| Crystal | Space group | Functional | Result |
|---|---|---|---|
| Ba2Pt(OH)8 | Pbca | r2SCAN shifted to the HSE06 gap | refractive index along the a axis at 589 nm 1.80; RI at 589 nm (along b) 1.82; refractive index along the c axis at 589 nm 1.82 |
| CsLa(SO₄)₂ | P3̄, no. 147 | r2SCAN shifted to the HSE06 gap | refractive index for 589 nm light polarised normal to the c axis 1.54; refractive index along the c axis at 589 nm 1.56 |
| La₂PdTe₃ | Pnma, no. 62 | r2SCAN+rVV10 shifted to the HSE06 gap | refractive index along the a axis at 589 nm 4.33; RI at 589 nm (along b) 3.89; refractive index along the c axis at 589 nm 4.07 |
| Ac₂SiI₂ | R3̄m, no. 166 | r2SCAN+rVV10 shifted to the HSE06 gap | refractive index for 589 nm light polarised normal to the c axis 1.97; refractive index along the c axis at 589 nm 2.93 |